Calculated properties

r²SCAN run on MgPt5Sb (P4/mmm) finished: unit cell volume (7 atoms) = 118.6 Å³, volume per atom = 16.94 Å³
r²SCAN run on Mg2Ti2C (P-3m1) finished: cell volume V = 83.50 Å³, number of formula units Z = 1